With r2SCAN, we obtain for Ga2O3 (space group Pbcn) a C$_V$,m at 50 K of 8.0 J/(mol K), a C$_V$,m at 100 K of 31.0 J/(mol K), a C$_V$,m at 200 K of 70.5 J/(mol K), a C$_V$,m at 298 K of 92.5 J/(mol K), a C$_V$,m at 600 K of 115.0 J/(mol K) and a C$_V$,m at 1000 K of 121.0 J/(mol K). Experimentally, Ga2O3 (β, C2/m) has a heat capacity of 92.05 J/(mol K) (300.79 K, corrected for impurities).
Calculations on tetragonal ScB$_4$ (space group P4/mbm, no. 127) with r2SCAN yield a C$_V$,m at 50 K of 7.0 J/(mol K), a C$_V$,m at 100 K of 23.0 J/(mol K), a C$_V$,m at 200 K of 50.0 J/(mol K), a C$_V$,m at 298 K of 71.0 J/(mol K), a C$_V$,m at 600 K of 103.0 J/(mol K) and a C$_V$,m at 1000 K of 116.0 J/(mol K).